LiCa2SiN3 [P2_1/c]; HSE06; electronic contribution to the dielectric constant 4.49; index of refraction (n) 2.12; refractive index anisotropy (Δn) 0.032; sub-gap reflectivity R 0.129; high-frequency polarizability α∞ 11.3 Å³ per formula unit
Mn4SiO4(TeO3)Br2 [P2_1/m]; r2SCAN+U+rVV10; ratio of bulk to shear moduli (K/G) 3.22; longitudinal elastic wave velocity (vl) 4.48 km/s; transverse speed of sound 2.10 km/s; mean sound velocity vm 2.36 km/s; Debye temperature TD 284 K; minimal lattice thermal conductivity (k_min) 0.79 W m⁻¹ K⁻¹
ZrNi2Ag3 [P6/mmm], lattice fixed to that of ZrNi2Zn3; PBEsol+DMFT; maximum long-time d-shell magnetic moment in the paramagnetic phase 0.059 Bohr magnetons; instantaneous d-shell moment (maximum over sites) 0.983 Bohr magnetons; m*/m_band 1.171
ordered Sc0.125Ga0.875N [Cm], silicon atom occupying a gallium lattice site (SiGa), 4b site (0.25, 0.25, 0.5), under growth conditions most favorable to the defect; r2SCAN with HSE06 band edges; midgap formation energy -0.75 eV
Fr2NaMoBr6 [Fm-3m]; r2SCAN+U+rVV10; modulus of the bromine nuclear quadrupole coupling e²Qq/h 186 MHz; frequency of the uppermost Br NQR line 93.1 MHz
Mg2Pd3Ga2 [C2/m]; r2SCAN; PDOS(EF) of palladium 4d orbitals per eV per atom of Pd 0.18; PDOS(EF) of gallium 4s orbitals per eV per atom of Ga 0.062; PDOS(EF) of gallium 4p orbitals per eV per atom of Ga 0.40
tetragonal zircon BiVO4 [I41/amd]; rSCAN; calculated VBM–CBM gap 2.8 eV
CsRbAgP [P21/m]; MACE-MPA-0 (machine-learned potential); enthalpy of formation -0.3 eV per atom